r²SCAN+rVV10 gives orthorhombic Ca<sub>2</sub>ZrSe<sub>4</sub> (Pbam, No. 55) (300 K) a median velocity of phonons carrying heat along the worst-conducting direction of 1.5 km/s and a median τ of heat-carrying phonons along the direction of lowest κ of 4.2 ps. r²SCAN+U gives MnGaIrO6 (C2/c) a mean sphere-integrated spin moment per Mn atom of 3.30 Bohr magnetons and a mean sphere-integrated spin moment per Ir atom of 0.90 Bohr magnetons. r²SCAN+U predicts that trigonal Fr<sub>2</sub>PuCl<sub>6</sub> (P-3m1, No. 164) has a convex hull distance ΔE<sub>hull</sub> of 0.0 meV per atom and a volumetric mass density of 4.86 g cm⁻³. r²SCAN+rVV10 gives orthorhombic SrCaMgAsP (Cmc2<sub>1</sub>, No. 36) a one-dimensional rms displacement of Sr atoms at 0 K of 0.046 Å, a one-dimensional rms displacement of Ca atoms at 0 K of 0.051 Å, a one-dimensional rms displacement of Mg atoms at 0 K of 0.057 Å, a one-dimensional rms displacement of As atoms at 0 K of 0.044 Å and a one-dimensional rms displacement of P atoms at 0 K of 0.052 Å. DFT (r2SCAN) gives Sr2Ir2Ga3 (C2/m) a real part of the dielectric function at 633 nm of -3.9 and an ε<sub>2</sub> at 633 nm of 13. r²SCAN+rVV10 predicts that NiPtBi (P-3m1) has a total magnetic moment per atom of 0.12 μ_B/atom. r²SCAN shifted to the HSE06 gap predicts that AuSbOSe (P21) has a RI at 589 nm (vibration direction 6° from a) of 2.74, an index of refraction at 589 nm almost perpendicular to the ab-plane of 2.80 and a refractive index at 589 nm for light polarized along b of 2.83. DFT (r2SCAN) predicts that Nb2AuC (R-3m) has a mean atomic volume of 15.0 Å³/atom. DFT (r2SCAN) predicts that monoclinic Ba<sub>2</sub>Ir<sub>3</sub>SbO<sub>12</sub> (C2, No. 5) has an E(VB) − E(VB−1) in the spin channel of the valence-band maximum of 0.00 eV. r²SCAN+rVV10 gives monoclinic CaTeO<sub>3</sub>·H<sub>2</sub>O (P2<sub>1</sub>/c, No. 14) an electric field gradient (EFG) V<sub>zz</sub> at calcium nuclei of -1.71 ×10²¹ V/m², an asymmetry parameter of the electric field gradient at Ca of 0.87, an abs(C<sub>Q</sub>) for Ca of 1.69 MHz, a highest zero-field quadrupole resonance frequency of the Ca nuclei of 0.333 MHz, an electric field gradient (EFG) V<sub>zz</sub> at tellurium nuclei of -46.1 ×10²¹ V/m² and an asymmetry parameter of the electric field gradient at Te of 0.08. DFT (r2SCAN) gives orthorhombic DyPtAl (Pnma, No. 62) a compression modulus of 124 GPa. DFT (r2SCAN) gives orthorhombic CaCu<sub>2</sub>O<sub>4</sub> (Pmna, No. 53) (300 K) a median velocity of phonons carrying heat along the worst-conducting direction of 2.2 km/s and a median τ of heat-carrying phonons along the direction of lowest κ of 14 ps. hybrid DFT (HSE06) predicts that Ba3Mn2PuO9 (P-3m1) has a theoretical spin-resolved band gap (one channel) of 4.10 eV. AM05 gives monoclinic PNO (Cc, No. 9) an electron effective mass of 0.99 m0. DFT (r2SCAN) predicts that orthorhombic CaRhAl (Pbcm, No. 57) has a nearest-neighbour bond length d(Rh–Al) of 2.46 Å and a nearest-neighbour bond length d(Ca–Rh) of 2.94 Å. DFT (r2SCAN) gives orthorhombic NbRh<sub>3</sub>Sn<sub>2</sub> (Imma, No. 74) a Sn 5p orbital occupancy per atom of 2.6 and a band center ε_5p − E<sub>F</sub> of occupied Sn states of -4.39 eV. DFT (r2SCAN) gives rhombohedral Pb<sub>2</sub>ZrTiO<sub>6</sub> (PZT 50/50) (R3m, No. 160) a band center of the strongest IR absorption of 211 cm^-1, a maximum IR mode intensity of 4700 km/mol, a ΣI_IR of 16354 km/mol and a maximum polar-mode LO frequency ω<sub>LO</sub> of 802 cm^-1. DFT (r2SCAN) gives orthorhombic ScZr<sub>2</sub>In<sub>3</sub> (Cmmm, No. 65) a compression modulus of 89 GPa. r²SCAN+rVV10 gives triclinic K<sub>2</sub>MnSe<sub>2</sub>S (P-1, No. 2) a convex hull distance ΔE<sub>hull</sub> of 115 meV per atom, a cohesion energy of 3.34 eV per atom and a volumetric mass density of 3.15 g cm⁻³. r²SCAN + spin-orbit coupling predicts that valence-band holes in triclinic C<sub>14</sub>H<sub>24</sub>Ag<sub>2</sub>F<sub>4</sub>O<sub>4</sub>S<sub>4</sub> (P-1, No. 2) has a Seebeck coefficient S at T = 300 K and doping concentration 1e+18 cm⁻³ of 659 μV K⁻¹, a Seebeck coefficient S at T = 300 K and doping concentration 1e+19 cm⁻³ of 460 μV K⁻¹, a Seebeck coefficient S at T = 300 K and doping concentration 1e+20 cm⁻³ of 263 μV K⁻¹ and a Seebeck coefficient S at T = 300 K and doping concentration 1e+21 cm⁻³ of 70 μV K⁻¹. r²SCAN+rVV10 with HSE06 band edges gives Ni(111) deposited on YF<sub>3</sub>(010) an electron barrier height of 3.92 eV. DFT (r2SCAN) predicts that tetragonal Na4US5 (I4/m) has a convex hull distance ΔE<sub>hull</sub> of 31 meV per atom, a cohesion energy of 3.90 eV per atom, a volumetric mass density of 3.67 g cm⁻³ and a spin-orbit-corrected formation energy per atom of -1.463 eV per atom. DFT (r2SCAN) gives rhombohedral V<sub>2</sub>CN (R-3m, No. 166) a site magnetic moment (max.) of 0.51 Bohr magnetons, a μ_0M_s of 0.00 T, an absolute value of the spin polarization at E<sub>F</sub> of 0.00 % and an energy by which FM order is favored over the best competing order of -6 meV per magnetic atom. DFT (r2SCAN) predicts that hexagonal YRh<sub>3</sub>SiB (P-6m2, No. 187) has a ΔE<sub>f</sub> of -0.87 eV per atom.